Simulation summary

Within r2SCAN+U, MnTa2O6 [Pbcn] is found to have an electron mass (along a) of 0.90 m_e and an electron mass (along c) of 4.5 m_e.
Bi2CuS3 [P-1] was studied in r2SCAN+rVV10, where its electron mass (at 10° from b) equals 0.32 m_e, its electron mass (at 17° from the normal to the bc plane) equals 0.79 m_e and its electron mass (at 9° from the normal to the ab plane) equals 5.9 m_e.